Simulation summary

When TiPb₁₅O₁₇ (Pmm2, #25) is calculated with r2SCAN, the cell volume is 648.4 Å³, the number of formula units Z is 1 and the volume per atom is 19.65 Å³. We ran OFR2 on TiTa2V3N6 (P3m1) and found that its unit-cell volume is 113.8 Å³ and its number of formula units Z is 1. When SnSi₃ (R3m, #160) is calculated with PBEsol, the volume of the conventional unit cell (hexagonal axes) is 279.9 Å³ and the number of formula units Z is 3. When BeCaCl₄ (I4₁/amd, #141) is calculated with r2SCAN, the volume of the unit cell (Z = 4) is 564.0 Å³. When zinc blende GaP is calculated with r2SCAN+D3(BJ), the unit-cell volume is 162.4 Å³, the number of formula units Z is 4 and the volume per atom is 20.30 Å³. We ran r2SCAN on ordered CdSe₀.₅S₀.₅ (P-4m2, #115) and found that its unit cell volume is 108.1 Å³ and its number of atoms in the cell is 4. We ran r2SCAN on YLi₂SbS₄ (C2, #5) and found that its unit cell volume (Z = 2) is 331.2 Å³. When CuWSi (Ibam, #72) is calculated with r2SCAN, the volume of the conventional unit cell (96 atoms) is 1275 Å³ and the volume per atom is 13.28 Å³. We ran SevenNet-0 (machine-learned potential) on Ni₂MnMo (P4/mmm, #123) (remark: not the ground state; doubtful: it relaxed to a cell whose proportions differ from the given one's by over 8%) and found that its volume of the conventional unit cell is 50.85 Å³ and its number of atoms in the cell is 4. When Cd₂PbS₃ (P1, #1) is calculated with PBEsol (remark: doubtful: the cells may differ in a second way, such as a distortion that only some of them made, so their differences needn't come from the stated change), the unit cell volume (6 atoms) is 146.5 Å³. When SnMgCs₂ (P6₃/mmc, #194) is calculated with r2SCAN+rVV10, the unit cell volume (Z = 2) is 353.4 Å³. When Sn₂CoLi₄S₇ (C2, #5) is calculated with PBEsol, the cell volume V (Z = 2) is 585.3 Å³. When CuBa₂O₃ (Immm, #71) is calculated with PBEsol, the unit-cell volume is 202.7 Å³ and the number of formula units Z is 2. When SrN₂O₆ (Pa-3, #205) is calculated with optB88-vdW, the unit-cell volume is 467.6 Å³ and the number of atoms in the cell is 36. We ran r2SCAN on TaSc₃C₂NBr (P6₃mc, #186) and found that its unit cell volume (Z = 2) is 222.2 Å³ and its volume per atom is 13.89 Å³. We ran r2SCAN on SnBi₂CaO₈ (P2, #3) and found that its volume of the unit cell is 159.7 Å³ and its number of formula units Z is 1.